| formula | space group | theory | density of states at the Fermi level [per eV per atom] |
|---|---|---|---|
| scandium rhodium phosphide ScRhP | Pnma, no. 62 | r²SCAN | 0.64 |